Q: What does r²SCAN give for CO3Zr4 in #10?
A: The density ρ is 7.148 g/cm³, the mean nearest-neighbor separation is 2.288 Å, the cell parameter a is 5.457 Å, the unit cell dimension b is 3.161 Å, the cell parameter along the c axis is 5.723 Å and the conventional-cell β is 90.14 deg.

Q: What does r2SCAN+rVV10 give for glassy boron magnesium aluminum oxide (Mg/(B+Mg+Al) = 0.36, Al/(B+Mg+Al) = 0.28) (remark: a learned potential made the glass)?
A: The density ρ is 2.704 g/cm³, the tensile modulus is 99.0 GPa, the mean cation coordination number is 4.10, the bond length averaged over all bonds is 1.779 Å and the ΔEf is -2.89 eV/atom.

Measurements on VO(SO4) (P4/n) find a density of 3.36 g/cm³ (α, powder, X-ray density).
Task: estimate the r2SCAN+U result for α-vanadium(IV) oxide sulfate.
Answer: density ρ 3.50 g/cm³ and signed distance to the hull of all other phases (positive above) 19 meV/atom

Task: estimate the r2SCAN+rVV10 result for glassy silicon boron titanium oxide (B/(Si+B+Ti) = 0.31, Ti/(Si+B+Ti) = 0.19) (remark: a learned potential made the glass).
Answer: density ρ 2.369 g/cm³, tensile modulus 48.690 GPa, mean cation coordination number 3.812, bond length averaged over all bonds 1.607 Å and ΔEf -2.892 eV/atom

In the lab, SrSc2O4 (Pnma) shows a density of 4.59 g/cm³.
Task: estimate the r²SCAN result for strontium scandate in #227.
Answer: density ρ 4.05 g/cm³, signed distance to the hull of all other phases (positive above) 63 meV/atom and atomisation energy per atom 6.62 eV/atom

Task: estimate the r²SCAN result for MgN3ScZr in #156.
Answer: density ρ 4.87 g/cm³, signed distance to the hull of all other phases (positive above) 27 meV/atom and atomisation energy per atom 6.07 eV/atom

Q: What does r²SCAN give for GaAlSb2 in R3m?
A: The density ρ is 4.84 g/cm³, the signed distance to the hull of all other phases (positive above) is 2 meV/atom and the atomisation energy per atom is 3.13 eV/atom.

Q: What does HSEsol give for Ga16PoSe16Sr7Te16 in #1?
A: The density ρ is 5.28 g/cm³ and the signed distance to the hull of all other phases (positive above) is 42 meV/atom.

Task: estimate the r²SCAN result for AuCo6In4Ni in #156.
Answer: density ρ 9.979 g/cm³, mean nearest-neighbor separation 2.557 Å, cell parameter a 4.310 Å, cell parameter along the c axis 11.05 Å and mean Ni-site bond distance (CN = 14) 2.874 Å

Task: estimate the r2SCAN+rVV10 result for amorphous Si oxynitride with 73% N (remark: a learned potential made the glass).
Answer: density ρ 2.89 g/cm³

Q: What does r2SCAN+rVV10 give for Sn3Sr in #164 (non-spin-polarized)?
A: The density ρ is 5.47 g/cm³, the atomisation energy per atom is 3.52 eV/atom and the DOS at the Fermi level is 0.065 per eV per atom.

Task: estimate the vdW-DF-cx result for Bi3Cl7Se in #156.
Answer: density ρ 4.60 g/cm³ and signed distance to the hull of all other phases (positive above) 30 meV/atom

Task: estimate the r²SCAN result for Al4C2Si in #14.
Answer: density ρ 2.88 g/cm³, signed distance to the hull of all other phases (positive above) 74 meV/atom, atomisation energy per atom 4.98 eV/atom and DOS at the Fermi level 0.16 per eV per atom

Q: What does GGA-PBEsol give for TiV3O in P4/mmm?
A: The density ρ is 6.10 g/cm³, the signed distance to the hull of all other phases (positive above) is -7 meV/atom and the DOS at the Fermi level is 0.60 per eV per atom.

Q: What does r²SCAN give for Fe6GaGe in #123?
A: The density ρ is 8.16 g/cm³, the signed distance to the hull of all other phases (positive above) is 42 meV/atom, the atomisation energy per atom is 4.40 eV/atom and the DOS at the Fermi level is 0.51 per eV per atom.

Task: estimate the r²SCAN result for Sc3Hf in Immm.
Answer: density ρ 5.456 g/cm³, mean nearest-neighbor separation 3.222 Å and average distance from Hf to its 12 nearest neighbors 3.231 Å

Task: estimate the GGA-PBEsol result for C4CrTiV2 in #160.
Answer: density ρ 5.861 g/cm³, mean nearest-neighbor separation 2.054 Å, cell parameter a 2.923 Å, cell parameter along the c axis 28.70 Å and mean Ti-site bond distance (CN = 6) 2.114 Å

Task: estimate the r²SCAN result for cubic O3SrTa (under biaxial strain of +1.5% in the (110) plane).
Answer: density ρ 7.901 g/cm³, mean nearest-neighbor separation 2.181 Å, shortest bond length from Ta to its first coordination sphere 2.017 Å, maximum first-shell Ta–neighbour separation r_max 2.046 Å and perpendicular strain ε⊥ along the (110) normal -1.447 %

Task: estimate the r2SCAN+U+rVV10 result for F7FeZr in #71.
Answer: density ρ 4.11 g/cm³ and signed distance to the hull of all other phases (positive above) 15 meV/atom

Task: estimate the r²SCAN result for CuNa3O2 in #136.
Answer: density ρ 2.74 g/cm³, signed distance to the hull of all other phases (positive above) 0 meV/atom and atomisation energy per atom 3.38 eV/atom

Q: What does r2SCAN+rVV10 give for Al2S5Te in #1?
A: The density ρ is 2.92 g/cm³, the signed distance to the hull of all other phases (positive above) is 55 meV/atom and the atomisation energy per atom is 3.90 eV/atom.

Q: What does r²SCAN give for Ga2O6Sr3 in #167?
A: The density ρ is 4.66 g/cm³, the signed distance to the hull of all other phases (positive above) is 22 meV/atom and the atomisation energy per atom is 5.20 eV/atom.

Task: estimate the r2SCAN+rVV10 result for glassy Ge–Te–Se–S (41 at.% Ge, 24 at.% Te, 5 at.% Se and 30 at.% S) (remark: a learned potential made the glass).
Answer: density ρ 4.316 g/cm³, tensile modulus 24.815 GPa, average CN 2.797, bond length averaged over all bonds 2.444 Å and ΔEf -0.111 eV/atom

Q: What does r²SCAN give for AlIn5Nb in #63?
A: The density ρ is 7.00 g/cm³, the atomisation energy per atom is 3.21 eV/atom and the DOS at the Fermi level is 0.48 per eV per atom.